Calculated properties

When trigonal MgTiTeO6 (P-31c) (300 K) is calculated with r2SCAN meta-GGA, the Λ_median of heat-carrying phonons is 36 nm, the median group velocity of heat-carrying phonons is 3.5 km s⁻¹ and the median lifetime of heat-carrying phonons is 9.9 ps.